Within DFT (PBE), hcp elemental silver is found to have a min. optical phonon freq. at Γ (imag. as negative) of 65.23 cm⁻¹.
Within EAM (force field), fluorite-type PtAl2 (Fm-3m) (at 4.5 GPa) is found to have a min. optical phonon freq. at Γ (imag. as negative) of 230.2 cm⁻¹.
Within SevenNet-l3i5 (machine-learned potential), CsCl-type cobalt aluminide (+2.25% uniaxial strain along [110], other dimensions held) is found to have a min. optical phonon freq. at Γ (imag. as negative) of 267.7 cm⁻¹.
In<sub>2</sub>BP<sub>2</sub>As (I-4m2) was studied in DFT (PBEsol), where its min. optical phonon freq. at Γ (imag. as negative) equals 41.90 cm⁻¹.
Na<sub>3</sub>Cl<sub>2</sub>I (P-6m2) was studied in DFT-LDA, where its min. optical phonon freq. at Γ (imag. as negative) equals 59.42 cm⁻¹ and its ε<sub>∞</sub> (isotropic average) equals 3.051.
IrRhAl2 (P3m1) was studied in DFT (PBEsol), where its min. optical phonon freq. at Γ (imag. as negative) equals 65.18 cm⁻¹, its phonon-limited basal-plane resistivity at room temperature equals 11.64 μΩ·cm, its phonon contribution to the c-axis resistivity at room temperature equals 39.24 μΩ·cm, its λ<sub>ep</sub> equals 0.435 and its 300 K electron mean free path equals 6.294 nm.
Within DFT-LDA, Ga<sub>2</sub>AlP<sub>2</sub>Sb (I-4m2) is found to have a min. optical phonon freq. at Γ (imag. as negative) of 64.78 cm⁻¹.
NaLi<sub>2</sub>Sb (Fm-3m) was studied in DFT (PBEsol), where its min. optical phonon freq. at Γ (imag. as negative) equals 141.6 cm⁻¹, its directionally averaged lattice thermal conductivity κ<sub>L</sub> at room temperature equals 3.544 W/mK and its average κ<sub>L</sub> at room temperature (isotopically pure) equals 3.631 W/mK.
Fe<sub>3</sub>Au (Pm-3m) was studied in DFT (PBEsol), where its min. optical phonon freq. at Γ (imag. as negative) equals 138.5 cm⁻¹.
Within MACE-MPA-0 (machine-learned potential), Ni3AgIn2 (P-6m2) is found to have a min. optical phonon freq. at Γ (imag. as negative) of 52.30 cm⁻¹.
Within DFT (r2SCAN), MoSi2-type Ti<sub>2</sub>Pd (+1.5% biaxial strain in the (001) plane) is found to have a min. optical phonon freq. at Γ (imag. as negative) of 148.1 cm⁻¹, a phonon-limited basal-plane resistivity at room temperature of 13.95 μΩ·cm, a phonon contribution to the c-axis resistivity at room temperature of 21.97 μΩ·cm, a λ<sub>ep</sub> of 0.288 and a 300 K electron mean free path of 7.665 nm.
BPSe4 (I-4) was studied in DFT (PBEsol), where its min. optical phonon freq. at Γ (imag. as negative) equals 70.52 cm⁻¹, its ε<sub>∞</sub> (isotropic average) equals 8.502, its directionally averaged lattice thermal conductivity κ<sub>L</sub> at room temperature equals 5.706 W/mK, its lattice thermal conductivity κ<sub>⊥</sub> (normal to c) at room temperature equals 5.259 W/mK, its κ<sub>L</sub>,c(300 K) equals 6.601 W/mK and its average κ<sub>L</sub> at room temperature (isotopically pure) equals 5.907 W/mK.